Computed values

## LiSbO3 (space group Fddd)
PBE results
volume of the unit cell (80 atoms): 988.8 Å³

## Fe2Li4Si3O10 (space group C2/c)
r2SCAN+U results
volume of the unit cell (76 atoms): 826.9 Å³

## ZnZr4Hf3 (space group P-6m2)
r2SCAN results
volume of the unit cell: 175.4 Å³
number of atoms in the cell: 8
volume per atom: 21.92 Å³

## AlZr6As2 (space group P-62m)
r2SCAN results
volume of the unit cell (Z = 1): 183.4 Å³
volume per atom: 20.38 Å³

## Al3Co3NbTi (space group R-3m)
PBEsol results
volume of the unit cell (hexagonal axes): 315.9 Å³
number of formula units Z: 3
volume per atom: 13.16 Å³

## HfTaN3 (space group Pnma)
r2SCAN results
volume of the unit cell (Z = 4): 211.2 Å³
volume per atom: 10.56 Å³

## ordered Ca3Si0.5Ge0.5O (space group P4/mmm)
r2SCAN results
volume of the unit cell (10 atoms): 209.1 Å³

## Mg2RhAl2In (space group C2/m)
BEEF-vdW results
volume of the unit cell: 223.9 Å³
number of formula units Z: 2
volume per atom: 18.66 Å³

## TiNiSi2 (space group Pmn21)
PBEsol results
volume of the unit cell (8 atoms): 101.6 Å³

## B2 CdY (space group Pm-3m)
r2SCAN results
volume of the unit cell: 52.18 Å³
number of formula units Z: 1

## ordered CuSn0.5Ge0.5P2 (space group I-4)
HSE06 results
volume of the unit cell: 318.9 Å³
number of atoms in the cell: 16

## AlFeSr2PO3 (space group P4/nmm)
r2SCAN results
volume of the unit cell: 227.7 Å³
number of formula units Z: 2
volume per atom: 14.23 Å³

## In2GeS4 (space group I-4m2)
r2SCAN results
volume of the unit cell (Z = 2): 302.7 Å³

## N (space group P4_2/mnm)
rev-vdW-DF2 results
volume of the unit cell (4 atoms): 81.56 Å³
volume per atom: 20.39 Å³

## ZnGeP2 (space group P-4m2)
r2SCAN results
volume of the unit cell: 79.33 Å³
number of atoms in the cell: 4

## ThB2 (space group P6/mmm)
r2SCAN results
volume of the unit cell (Z = 1): 40.89 Å³

## LuVSe4 (space group I41/amd)
r2SCAN results
volume of the unit cell: 643.4 Å³
number of atoms in the cell: 24
volume per atom: 26.81 Å³

## AlCu3S4 (space group I-42m)
r2SCAN results
volume of the unit cell: 286.4 Å³
number of formula units Z: 2

## WTa2HfSi2 (space group Fmm2)
SCAN+rVV10 results
volume of the unit cell (24 atoms): 379.8 Å³

## TaMnLaSrO6 (space group Pc)
r2SCAN+U results
volume of the unit cell (Z = 2): 265.4 Å³
volume per atom: 13.27 Å³

## Al4NPSb2 (space group R3m)
PBEsol results
volume of the unit cell (hexagonal axes, 24 atoms): 519.9 Å³
volume per atom: 21.66 Å³

## In2KRb3Br6 (space group C2/m)
r2SCAN+rVV10 results
volume of the unit cell: 904.6 Å³
number of formula units Z: 2

## δ-TaN
LDA results
volume of the unit cell (Z = 4): 82.21 Å³

## tetragonal SrHfO3 (space group I4/mcm)
SevenNet-0 (machine-learned potential) results
volume of the unit cell: 278.5 Å³
number of atoms in the cell: 20

## PtRh2LaB (space group P4/mmm)
PBEsol results
volume of the unit cell (Z = 1): 77.48 Å³

## Ga4LaSr (space group I-4m2)
PET-MAD-S 1.6 (machine-learned potential) results
volume of the unit cell: 290.7 Å³
number of atoms in the cell: 12

## C12H16O7 (space group P-1)
r2SCAN+rVV10 results
volume of the unit cell: 607.6 Å³
number of atoms in the cell: 70

## Zr2YN3 (space group I4/mmm)
LDA results
volume of the unit cell: 147.1 Å³
number of formula units Z: 2
volume per atom: 12.26 Å³

## TaTlK2O4 (space group Fmm2)
r2SCAN results
volume of the unit cell: 689.9 Å³
number of atoms in the cell: 32

## In4P2AsSb (space group Pmm2)
PET-OMAD-S (machine-learned potential) results
volume of the unit cell: 225.8 Å³
number of formula units Z: 1
volume per atom: 28.23 Å³

## NiCoB (space group Fmmm)
MACE-MPA-0 (machine-learned potential) results
volume of the unit cell (Z = 8): 208.3 Å³

## Sr2CaInC (space group P4/mmm)
PBEsol results
volume of the unit cell: 145.7 Å³
number of formula units Z: 1